Calculated properties

Within r2SCAN + spin-orbit coupling, holes in K2MgF4 in I4/mmm (remark: The holes are so heavy that they may hop rather than move in bands, which the calculation assumes) is found to have a highest power factor over relaxation time (300 K) of 8.0 ×10¹⁰ W/(m K² s), a highest power factor over relaxation time (600 K) of 12 ×10¹⁰ W/(m K² s) and a highest power factor over relaxation time (900 K) of 15 ×10¹⁰ W/(m K² s). F at the O position (F_O) in Cs₂C₂O₄ in P2₁/c, monoclinic (4e site (0.5, 0.15, 0.77)) was studied in r2SCAN with HSE06 band edges (remark: further charges may be stable), where its unpaired electrons (charge +1) equals 0.00, its unpaired electrons (charge 0) equals 1 and its unpaired electrons (charge -1) equals 0.00. Within r2SCAN+rVV10, K₃PbMg₂Cl₉ in P3̄m1, trigonal is found to have a mean electron effective mass of 1.50 m_e. Within hybrid DFT (HSE06), RbMnHP3O10 in C2 is found to have a calculated band gap of 2.85 eV.